At the DFT-r2SCAN level, Ir1 Mn4 Mo1 in F-43m shows a 4d-projected electron count per Mo site in the occupied bands of 5.4, a centroid of the occupied Mo 4d PDOS (E_F = 0) of -2.71 eV, a 3d-projected electron count per Mn site in the occupied bands of 5.8, a centroid of the occupied Mn 3d PDOS (E_F = 0) of -2.82 eV, a 5d-projected electron count per Ir site in the occupied bands of 8.0 and a centroid of the occupied Ir 5d PDOS (E_F = 0) of -3.45 eV. According to DFT-HSE06, Rb2Tm2ZrS6 in C2/m (remark: 4f levels left out) has a calculated band-gap energy of 2.8 eV.